Calculations on Sr2MnTaO6 [I4/m, tetragonal] with r²SCAN yield a largest atomic moment of 3.22 μB, a magnetisation of 0.00 T and a lead of parallel spins over the best other order of -9 meV per magnetic atom. With r2SCAN+U, we obtain for BaLaMnF7 [P21/c, monoclinic] (remark: the magnetic order is undecided) a largest atomic moment of 4.26 μB, a magnetisation of 0.40 T and a lead of parallel spins over the best other order of 0.0 meV per magnetic atom. With r2SCAN+rVV10, we obtain for LuMnAsTe [P4/nmm, tetragonal] a largest atomic moment of 3.96 μB, a magnetisation of 0.00 T, a size of the spin polarisation at Fermi level of 0.00 % and a lead of parallel spins over the best other order of -342 meV per magnetic atom. Calculations on VMnH4 [R-3m, rhombohedral] with r²SCAN yield a largest atomic moment of 3.22 μB, a magnetisation of 0.00 T, a size of the spin polarisation at Fermi level of 0.00 % and a lead of parallel spins over the best other order of -107.3 meV per magnetic atom.